Computed values

Mo2Ni5Pt2 (C2/m)
functional: DFT (r2SCAN)
interband ε2 (0.5 eV): 120
interband ε2 (0.75 eV): 81
interband ε2 (1 eV): 55
interband ε2 (1.25 eV): 54
interband ε2 (1.5 eV): 50
interband ε2 (2 eV): 46

CaLa4Te5 (I4/mmm)
functional: r2SCAN+rVV10
reflectance (450 nm): 15 %
reflectance (550 nm): 14 %
reflectance (633 nm): 20 %
reflectance (650 nm): 20 %

Pbcn Rh2O3(100) on P-31m PbSb2O6(10-12)
functional: r2SCAN+rVV10 with HSE06 band edges
valence offset (film less substrate): 0.87 eV
conduction offset (film less substrate): 0.22 eV

HgSnS (P21/m), valence-band holes
functional: HSE06 with spin–orbit coupling
Seebeck coefficient at 300 K (doping 1e+18 per cm³): 48 μV/K
Seebeck coefficient at 300 K (doping 1e+19 per cm³): 50 μV/K
Seebeck coefficient at 300 K (doping 1e+20 per cm³): 58 μV/K
Seebeck coefficient at 300 K (doping 1e+21 per cm³): 13 μV/K